{"compound": "La2RuCu3", "space_group": "Cm", "method": "DFT (r2SCAN)", "resistivity–mean free path product along the worst axis [×10⁻¹⁶ Ω m²]": 40.0}
{"compound": "Ba₂Mg₄InGa₃", "space_group": "P4̄m2", "method": "DFT (r2SCAN)", "resistivity–mean free path product along the worst axis [×10⁻¹⁶ Ω m²]": 22.6}
{"compound": "Sc₄GePSe₂", "space_group": "P2/m", "method": "DFT (r2SCAN)", "resistivity–mean free path product along the worst axis [×10⁻¹⁶ Ω m²]": 25.5}
{"compound": "Li₇Sn₂", "space_group": "Cmmm", "method": "DFT (r2SCAN)", "resistivity–mean free path product along the worst axis [×10⁻¹⁶ Ω m²]": 129}
{"compound": "HfTi₃Pd₁₂", "space_group": "P4/mmm", "method": "DFT (r2SCAN)", "resistivity–mean free path product along the worst axis [×10⁻¹⁶ Ω m²]": 58.0}
{"compound": "CrIr", "space_group": "Pnma", "method": "DFT (r2SCAN)", "resistivity–mean free path product along the worst axis [×10⁻¹⁶ Ω m²]": 20.9}
{"compound": "Sc₃Ni₇Cu₂", "space_group": "R3̄m", "method": "DFT (r2SCAN)", "resistivity–mean free path product along the worst axis [×10⁻¹⁶ Ω m²]": 17.7}
{"compound": "Sc₂ZrRu₃", "space_group": "P4/mmm", "method": "DFT (r2SCAN)", "resistivity–mean free path product along the worst axis [×10⁻¹⁶ Ω m²]": 9.68}
{"compound": "VNi₁₅In₄", "space_group": "P4/mmm", "method": "DFT (r2SCAN)", "resistivity–mean free path product along the worst axis [×10⁻¹⁶ Ω m²]": 40.5, "spin polarisation of the current [%]": 25}
{"compound": "BiAlSbO₆", "space_group": "P3̄1c", "method": "DFT (r2SCAN)", "resistivity–mean free path product along the worst axis [×10⁻¹⁶ Ω m²]": 32.6}
{"compound": "Nb2O3F3", "space_group": "R-3m", "method": "DFT (r2SCAN)", "resistivity–mean free path product along the worst axis [×10⁻¹⁶ Ω m²]": 25.9}
{"compound": "Mg2TiPd8", "space_group": "C2/m", "method": "DFT (r2SCAN)", "resistivity–mean free path product along the worst axis [×10⁻¹⁶ Ω m²]": 24.9}
{"compound": "SnIrSe₄", "space_group": "C2/m", "method": "r2SCAN+rVV10", "resistivity–mean free path product along the worst axis [×10⁻¹⁶ Ω m²]": 56.3}
{"compound": "Ti₃Se₂S₄", "space_group": "P3m1", "method": "r2SCAN+rVV10", "resistivity–mean free path product along the worst axis [×10⁻¹⁶ Ω m²]": 565}
{"compound": "Ti₆CS₂", "space_group": "C2/m", "method": "DFT (r2SCAN)", "resistivity–mean free path product along the worst axis [×10⁻¹⁶ Ω m²]": 26.7}
{"compound": "CuIBr", "space_group": "P2₁/c", "method": "r2SCAN+U+rVV10", "resistivity–mean free path product along the worst axis [×10⁻¹⁶ Ω m²]": 300}